DFT results

TiZr2HfSi4 (Pm) by GGA-PBEsol -> average DOS within approximately ±0.4 eV of the Fermi level 0.334 states/eV per atom, shear modulus (VRH average) 100.1 GPa, Hill-averaged Young's modulus 246.8 GPa, νH 0.233
LuF3 (P-3m1), under an applied pressure of 8 GPa by PBE+D3 -> average volume per atom 13.1 Å³ per atom